r2SCAN predicts that V5Ir4Pd (space group P4/mmm) has a density of states at the Fermi level of 0.94 per eV per atom.

r2SCAN gives SnCu₅Ni₆ (space group Cmmm, #65) a density of states at the Fermi level of 0.61 per eV per atom.

r2SCAN gives ZnMoZrHf (space group P4mm, #99) a density of states at the Fermi level of 0.86 per eV per atom.

r2SCAN gives Ni₂MgSc₆ (space group Immm, #71) a density of states at the Fermi level of 1.23 per eV per atom.